Calculated properties

When intermetallic FeCo2 (space group P-3m1) is calculated with GGA-PBE, the total spin moment is 5.92 μB/formula unit.

When lithium dysprosium niobium oxide (LiDy2NbO6) (space group R3) is calculated with HSEsol (remark: 4f moments left out), the magnetic moment per formula unit is 0.00 μB.

We ran HSE06 hybrid DFT on gallium aluminum oxide (GaAlO3) (space group C2/c) and found that its net moment is 0.00 μB per formula unit.

We ran r2SCAN+rVV10 on tin iridium telluride (SnIrTe) (space group P213) and found that its magnetic moment is 0.00 μB/formula unit.

When Ruddlesden-Popper Sr3Fe2O6 (space group I4/mmm) is calculated with optB86b-vdW (remark: not the ground state), the net moment is 8.41 μB/formula unit.

When intermetallic KBa2Tl (space group Fm-3m) is calculated with r2SCAN meta-GGA, the magnetic moment is 0.00 μB/formula unit.

We ran r2SCAN+rVV10 on GeAsTe3 (space group P21/m) and found that its net moment per formula unit is 0.00 μB.

When strontium calcium cadmium sulfide (SrCa2CdS4) (space group Cmmm) is calculated with r2SCAN meta-GGA, the total spin moment per formula unit is 0.00 μB.

We ran r2SCAN+U+rVV10 on lithium manganese chloride (Li2MnCl5) (space group C2/m) and found that its net moment is 0.00 μB per formula unit.

When CuSbF6 (space group R-3) is calculated with vdW-DF-cx, the net moment is 0.03 μB/formula unit.

When sodium hexachlorotitanate (Na2TiCl6) (space group P-31c) is calculated with r2SCAN+U, the net magnetic moment per formula unit is 0.00 μB.

When YV2F11 (space group I4/mcm) is calculated with PBE+U (remark: another spin order may be lower), the net moment is 2.00 μB per formula unit.